We ran BEEF-vdW on Y5Ge2O12 (C2/m) and found that its unit cell volume is 497.9 Å³ and its number of formula units Z is 2.
We ran r2SCAN+rVV10 on CdBe4Te5 (I-4m2) and found that its unit cell volume (Z = 6) is 1475 Å³ and its volume per atom is 24.59 Å³.
When AlN (R3m) is calculated with LDA, the unit cell volume (hexagonal axes) is 306.8 Å³ and the number of atoms in the cell is 30.
When TiVSi4 (Amm2) is calculated with PBEsol, the unit cell volume (12 atoms) is 160.6 Å³.
We ran r2SCAN on CaPtAuAl2 (P4/nmm) and found that its unit cell volume is 194.7 Å³, its number of formula units Z is 2 and its volume per atom is 19.47 Å³.
We ran LDA on BaO (F-43m) and found that its unit cell volume (8 atoms) is 195.0 Å³ and its volume per atom is 24.37 Å³.
When Fe2Co7Ni3 (Cm) is calculated with r2SCAN, the unit cell volume (Z = 2) is 260.6 Å³ and the volume per atom is 10.86 Å³.
When ThRu2Ga2 (Fddd) is calculated with r2SCAN, the unit cell volume is 750.0 Å³ and the number of atoms in the cell is 40.
We ran r2SCAN on Zr3Ru2Ag (P4/mmm) and found that its unit cell volume (6 atoms) is 109.7 Å³.
When LuN (Fm-3m) is calculated with LDA, the unit cell volume (8 atoms) is 101.4 Å³.
When ordered GaP0.2As0.8 (R3m) is calculated with HSE06, the unit cell volume (hexagonal axes) is 672.4 Å³ and the number of atoms in the cell is 30.
We ran optPBE-vdW on ZrRuFeGe (F-43m) and found that its unit cell volume (Z = 4) is 236.4 Å³ and its volume per atom is 14.78 Å³.